Simulation summary

We ran r2SCAN+rVV10 on FeFr2S2 in Ibam and found that its magnetisation is 0.29 T.